Computed values

DFT-r2SCAN run on Sr4Au3Al (Pmm2) finished: C44 = 20.0 GPa, C55 = 17.7 GPa, C66 = 20.9 GPa